DFT results

When K₂UOSe₃ (Immm) is calculated with r²SCAN+rVV10, the Bader partial charge averaged over K sites is 0.82 e, the Bader partial charge averaged over U sites is 2.33 e, the Bader partial charge averaged over O sites is -1.08 e and the Bader partial charge averaged over Se sites is -0.96 e. We ran r²SCAN+rVV10 on a Ba₃SiO(011) slab (Imma) (Ba termination above O and, on the other side, Si termination above 2 Ba) and found that its mean E_surf is 0.82 J/m^2 and its average isotropic surface stress (positive = tensile) is 0.5 N/m.